[r2SCAN] YIr3B [Cm], no spin: calculated band gap = 0.0 eV